{"compound": "MgGa2SiO6", "space_group": "R3", "method": "DFT (PBEsol)", "conventional cell volume (hexagonal axes) [Å³]": 277.4, "number of atoms in the cell": 30}
{"compound": "TiSiC2", "space_group": "P63mc, hexagonal", "method": "DFT (PBE)", "cell volume (Z = 4) [Å³]": 189.9, "volume per atom [Å³]": 11.87}
{"compound": "W2CrRbO8", "space_group": "P-3m1, trigonal", "method": "PBE+U", "unit-cell volume (12 atoms) [Å³]": 226.2}
{"compound": "LiHf", "space_group": "P-6m2, hexagonal", "method": "PET-OMat-S (machine-learned potential)", "unit cell volume (Z = 1) [Å³]": 41.57}
{"compound": "Ba3Pd2P4", "space_group": "C2/m", "method": "HISS", "conventional cell volume [Å³]": 426.4, "number of atoms in the cell": 18}
{"compound": "Na5HF4", "space_group": "C2/m, monoclinic", "method": "r2SCAN meta-GGA", "unit cell volume (20 atoms) [Å³]": 244.7}
{"compound": "Ti3N2P2", "space_group": "P21/m, monoclinic", "method": "DFT-LDA", "cell volume (14 atoms) [Å³]": 203.8}
{"compound": "Mg7Ca6H26", "space_group": "C2/m, monoclinic", "method": "r2SCAN meta-GGA", "cell volume [Å³]": 844.7, "number of formula units Z": 2}
{"compound": "CoRb2As2O7", "space_group": "P-421m, tetragonal", "method": "PBE+U", "unit-cell volume (Z = 2) [Å³]": 439.2}
{"compound": "ThSrBaO4", "space_group": "Cmc21, orthorhombic", "method": "r2SCAN meta-GGA", "volume of the conventional unit cell (Z = 4) [Å³]": 509.9}
{"compound": "PtSbAs", "space_group": "P213", "method": "DFT (PBEsol)", "unit-cell volume [Å³]": 241.1, "number of atoms in the cell": 12}
{"compound": "ordered Zr0.5Ti0.5Se2", "space_group": "P2/m, monoclinic", "method": "r2SCAN+D3", "unit cell volume (6 atoms) [Å³]": 142.1}